According to r2SCAN+rVV10, C12H10Cl2N4Zn (C2/c) has an incompressibility of 19 GPa.

At the r2SCAN+rVV10 level, C16H26Cl2N2O16 (P-1) shows an incompressibility of 21 GPa.

At the r2SCAN+rVV10 level, the neodymium selenide Nd7Se8 (Fm-3m) shows an incompressibility of 69 GPa.

According to r²SCAN, the copper phosphide Cu2P (Fm-3m) has an incompressibility of 130 GPa.

According to r2SCAN+rVV10, Rb2HgTeS (P2_1/m) has an incompressibility of 16 GPa.

According to r²SCAN, the mercury uranium oxide Hg3UO6 (R-3) has an incompressibility of 51 GPa.

At the r²SCAN level, the dysprosium iron silicide DyFe4Si2 (Pnnm) shows an incompressibility of 137 GPa.

At the r²SCAN level, the barium silver gold silicide BaAgAu2Si (P4/mmm) shows an incompressibility of 66 GPa.

At the r2SCAN+U level, the silver nickel fluoride Ag5Ni2F12 (C2/m) shows an incompressibility of 54 GPa.

At the r²SCAN level, BaBiO(BO3) (Pnma) shows an incompressibility of 54 GPa.

According to SevenNet-0 (machine-learned potential), MgCuSSe (R3m) has an incompressibility of 52 GPa.

At the PBEsol level, Sc2SbBr2 (P-3m1) shows an incompressibility of 17 GPa.